DFT results

We ran rVV10 on beta-GaSe in P63/mmc (-1.5% uniaxial strain along [1-100]) and found that its minimum optical phonon frequency ω_min at the Γ point (imaginary modes negative) is 17.18 cm-1.
When Zr4Si2CN in P-3m1 (-1.5% biaxial strain in the (0001) plane) is calculated with DFT-HSE06, the minimum optical phonon frequency ω_min at the Γ point (imaginary modes negative) is 88.41 cm-1.
We ran DFT-PBEsol on Ti3ZrGe2 in I4mm and found that its minimum optical phonon frequency ω_min at the Γ point (imaginary modes negative) is 115.1 cm-1, its ρab (phonon-limited, 300 K) is 36.94 micro-ohm cm, its phonon resistivity ρph parallel to c at T = 300 K is 46.61 micro-ohm cm, its electron-phonon mass enhancement parameter λ is 0.537 and its electron MFP at 300 K is 3.241 nm.
We ran DFT-r2SCAN on Sr2Y2O5 in C2/m (on the lattice of Sr2Sc2O5) and found that its minimum optical phonon frequency ω_min at the Γ point (imaginary modes negative) is -122.4 cm-1.
When TaCo2Cu in P4/mmm is calculated with DFT (LDA), the minimum optical phonon frequency ω_min at the Γ point (imaginary modes negative) is 154.3 cm-1.
When CdSr2O3 in Immm is calculated with MACE-MPA-0 (machine-learned potential), the minimum optical phonon frequency ω_min at the Γ point (imaginary modes negative) is -67.36 cm-1.
We ran DFT (LDA) on CClN in Pmmn (at 6 GPa) and found that its minimum optical phonon frequency ω_min at the Γ point (imaginary modes negative) is 119.5 cm-1.
We ran DFT-PBEsol on In3Sc4N7 in R-3m and found that its minimum optical phonon frequency ω_min at the Γ point (imaginary modes negative) is 70.73 cm-1.
When AlZnAu4Zr2 in P-3m1 is calculated with DFT-PBEsol, the minimum optical phonon frequency ω_min at the Γ point (imaginary modes negative) is 57.58 cm-1.
We ran DFT-r2SCAN on Zr2Si in I4/mcm (on the lattice of Zr2Ge) and found that its minimum optical phonon frequency ω_min at the Γ point (imaginary modes negative) is 135.4 cm-1.
We ran rVV10 on IO2F (iodyl fluoride) in Cc (+2% biaxial strain in the (010) plane) and found that its minimum optical phonon frequency ω_min at the Γ point (imaginary modes negative) is 80.76 cm-1.
We ran DFT-r2SCAN on NiRb2Br5 in I4mm and found that its minimum optical phonon frequency ω_min at the Γ point (imaginary modes negative) is 29.10 cm-1.
We ran DFT-r2SCAN on Au4SrP2 in R-3m and found that its minimum optical phonon frequency ω_min at the Γ point (imaginary modes negative) is -91.12 cm-1.
When RhMo in P4/mmm is calculated with DFT-r2SCAN, the minimum optical phonon frequency ω_min at the Γ point (imaginary modes negative) is 148.0 cm-1.
We ran PET-OMat-S (machine-learned potential) on AlRu2Si in Fm-3m and found that its minimum optical phonon frequency ω_min at the Γ point (imaginary modes negative) is 187.3 cm-1.
When WZrGe2Si2 in P4mm is calculated with DFT-PBEsol, the minimum optical phonon frequency ω_min at the Γ point (imaginary modes negative) is 129.3 cm-1, the ρab (phonon-limited, 300 K) is 20.90 micro-ohm cm, the phonon resistivity ρph parallel to c at T = 300 K is 35.16 micro-ohm cm, the electron-phonon mass enhancement parameter λ is 0.506 and the electron MFP at 300 K is 8.813 nm.